Computed values

WMo4 (C2/m)
functional: hybrid DFT (HSE06)
conventional cell volume: 155.0 Å³
number of formula units Z: 2

Y2Be2[B2O6(OH)](OH)3 (P21)
functional: DFT (r2SCAN)
unit cell volume: 324.4 Å³
number of formula units Z: 2

CuF2 (P4122)
functional: r2SCAN+rVV10
cell volume: 143.2 Å³
number of atoms in the cell: 12

Y3Tl3S3TeSe2 (Cm)
functional: MACE-MPA-0 (machine-learned potential)
conventional cell volume: 706.6 Å³
number of formula units Z: 2
volume per atom: 29.44 Å³

YAlC (Cmcm)
functional: DFT (r2SCAN)
cell volume V: 196.1 Å³
number of formula units Z: 4

wurtzite AlSb
functional: DFT (LDA)
cell volume V (Z = 2): 113.7 Å³

orthorhombic LiO2
functional: DFT (r2SCAN)
cell volume V: 53.88 Å³
number of atoms in the cell: 6

cubic GeTe
functional: DFT (r2SCAN)
volume of the unit cell (Z = 4): 213.4 Å³

Tl2UGeS4 (P2/m)
functional: r2SCAN+rVV10
conventional cell volume (8 atoms): 202.7 Å³

NbOBr2F (Imm2)
functional: rev-vdW-DF2
cell volume (10 atoms): 244.4 Å³

Sr2HfTiO6 (P4/mmm)
functional: PET-OMAD-S (machine-learned potential)
cell volume: 128.1 Å³
number of formula units Z: 1
volume per atom: 12.81 Å³

NbV3S8 (Imm2)
functional: rVV10
unit-cell volume (Z = 2): 437.9 Å³